[GGA-PBEsol] tetragonal Cs5CuO2Te [P4/mmm, no. 123]: conventional cell volume = 325.8 Å³, number of atoms in the cell = 9
[r²SCAN] CdSiP2 chalcopyrite: conventional cell volume = 339.4 Å³, number of atoms in the cell = 16, volume per atom = 21.21 Å³